DFT results

When interstitial Zn in Zr5Ga2C3 (space group R-3m) is calculated with r2SCAN, the binding energy of a single interstitial Zn atom is 0.73 eV, the insertion voltage V_ins (one Zn atom added) is 0.37 V, the change in cell volume induced by one extra zinc atom is 6.8 Å^3 and the total magnetic moment of the cell with one extra Zn atom relative to the pristine cell is 0.00 μ_B.